Computed values

| crystal | symmetry | method | convex hull distance ΔE_hull [meV per atom] | cohesive energy [eV per atom] | D(EF) [per eV per atom] | bare Sommerfeld coefficient [mJ/(mol K²)] | ρ_calc [g/cm3] | SOC-corrected formation energy [eV per atom] | experiment |
|---|---|---|---|---|---|---|---|---|---|
| L21 InAu2U | - | r²SCAN | 0.0 | 4.15 | 0.58 | 5.44 | 14.13 | -0.474 | Sommerfeld coefficient = 60 mJ/(mol K²) (MnCu2Al type, low-temperature C/T, lowest T or extrapolated to 0 K) |
| GdNiSn | Pnma | r²SCAN | 0.0 | 4.63 | 0.63 | 4.47 | 8.97 | -0.655 | - |